DFT results

According to r2SCAN, the (010) surface of Hf5Zr2N2 in C2/m (4.4 Å film) has a mean distance to the nearest neighbour of 2.252 Å, a distance between the film's outermost nuclei of 2.600 Å and a shortest distance between two atoms of 2.238 Å.

At the HSE06 level, the (010) surface plane of Cs₂Li₃Br₅ in C2/m, #12 (thickness t = 6.5 Å) shows a mean distance to the nearest neighbour of 2.680 Å, a distance between the film's outermost nuclei of 4.771 Å and a shortest distance between two atoms of 2.378 Å.

According to r2SCAN, the (101) surface plane of Zr₂Ta₂Rh in I4/mmm, #139 (thickness t = 6.5 Å) has a mean distance to the nearest neighbour of 2.636 Å, a distance between the film's outermost nuclei of 5.387 Å and a shortest distance between two atoms of 2.511 Å.

According to r2SCAN, the (112̄0) surface plane of HfNbCSn in P3̄m1, #164 (thickness t = 6.5 Å) has a mean distance to the nearest neighbour of 2.337 Å, a distance between the film's outermost nuclei of 5.157 Å and a shortest distance between two atoms of 2.096 Å.

At the r2SCAN level, LaAg₅Se₄ in C2/m, #12 (constrained to the LaAg₅S₄ lattice) shows a mean distance to the nearest neighbour of 2.576 Å and a mean distance from the Se site to its first shell of neighbours of 2.664 Å.

According to r2SCAN, the (010) surface of Zr2Ta3Ge4 in P21/c (3.5 Å film) has a mean distance to the nearest neighbour of 2.618 Å, a distance between the film's outermost nuclei of 2.918 Å and a shortest distance between two atoms of 2.528 Å.

At the r2SCAN level, Rb₂BiSbO₄ in C2, #5 (uniaxially strained by +3% along [100], zero transverse strain) shows a mean distance to the nearest neighbour of 2.229 Å, a shortest distance from Bi to its first shell of neighbours of 2.088 Å and a longest distance from Bi to its first shell of neighbours of 2.320 Å.

At the r2SCAN level, Zr2GeTiO8 in I-4 (on the lattice of Zr2GeSiO8) shows a mean distance to the nearest neighbour of 1.842 Å and a mean distance from the Ti site to its 4 nearest neighbours of 1.829 Å.